Computed values

RbKPdBr₂Cl₂ [#10]
functional: PET-MAD-S 1.6 (machine-learned potential)
conventional cell volume: 229.6 Å³
number of atoms in the cell: 7

CaSe₂ [#15]
functional: AM05
conventional cell volume (Z = 4): 303.5 Å³

Th₂HfGe₂ [#127]
functional: r²SCAN
conventional cell volume (10 atoms): 243.2 Å³
volume per atom: 24.32 Å³

Hf₃Ti₂NbCoSb₂ [#38]
functional: r²SCAN+rVV10
conventional cell volume: 339.4 Å³
number of formula units Z: 2

MgCdZn₃S₅ [#160]
functional: MACE-MPA-0+D3(BJ) (machine-learned potential)
conventional cell volume (hexagonal axes): 633.9 Å³
number of formula units Z: 3

CsKZn₂As₂ [#164]
functional: r²SCAN
conventional cell volume (6 atoms): 170.7 Å³

Fe₂CoGe [#123]
functional: HISS
conventional cell volume: 52.05 Å³
number of formula units Z: 1

RbNaCaH₄ [#107]
functional: PET-MAD-S 1.6 (machine-learned potential)
conventional cell volume (14 atoms): 265.6 Å³
volume per atom: 18.97 Å³

BePt₄S₅ [#119]
functional: r²SCAN
conventional cell volume (20 atoms): 356.2 Å³

InGeTe₃ [#162]
functional: rVV10
conventional cell volume: 329.7 Å³
number of formula units Z: 2
volume per atom: 32.97 Å³

In3GaP4 [Amm2]
functional: r²SCAN+D3(BJ)
conventional cell volume (16 atoms): 384.1 Å³

PdCuIn [#156]
functional: PBE
conventional cell volume (Z = 1): 48.92 Å³

YCuSi [#63]
functional: r²SCAN
conventional cell volume: 223.2 Å³
number of formula units Z: 4
volume per atom: 18.60 Å³

Hf2SiGeO8 [I-4m2]
functional: LDA
conventional cell volume: 262.9 Å³
number of formula units Z: 2
volume per atom: 10.95 Å³

ZnAlAsO [#29]
functional: r²SCAN
conventional cell volume (Z = 4): 262.8 Å³

SnSi3 [P-4m2]
functional: GFN1-xTB (tight binding)
conventional cell volume: 96.41 Å³
number of formula units Z: 1
volume per atom: 24.10 Å³

MgIn₂Se₄ [#121]
functional: r²SCAN+rVV10
conventional cell volume: 392.7 Å³
number of atoms in the cell: 14

ScGe2SbS5 [Cm]
functional: PET-OMat-S (machine-learned potential)
conventional cell volume (18 atoms): 424.0 Å³

Hf₂Se [#160]
functional: r²SCAN
conventional cell volume (hexagonal axes): 187.1 Å³
number of formula units Z: 3

SrMg₂Ti₂O₇ [#1]
functional: rigid-ion Morse (force field)
conventional cell volume: 272.9 Å³
number of formula units Z: 2
volume per atom: 11.37 Å³

hexagonal Ge₂Sb₂Te₅ [#164]
functional: rev-vdW-DF2
conventional cell volume: 271.2 Å³
number of formula units Z: 1
volume per atom: 30.14 Å³

InGaAl₂S₆ [#146]
functional: PBEsol
conventional cell volume (hexagonal axes): 551.7 Å³
number of formula units Z: 3

CdTe [#160]
functional: PET-OMAD-S+D3(BJ) (machine-learned potential)
conventional cell volume (hexagonal axes): 791.0 Å³
number of formula units Z: 12

Ni₃PdTl₈ [#221]
functional: MS-PBEl
conventional cell volume (12 atoms): 267.0 Å³